Calculated properties

- Ca₂PdZn₂ in Immm, No. 71: HISS volume of the unit cell 226.3 Å³, number of atoms in the cell 10, volume per atom 22.63 Å³
- In₂SnSe in Amm2, No. 38: r²SCAN unit cell volume 1081 Å³, number of atoms in the cell 32, volume per atom 33.77 Å³